Calculated properties

## Co8Ga7Ge5 in P3m1
r²SCAN results
remark: the magnetic order is undecided
total magnetic moment per formula unit: 0.00 μB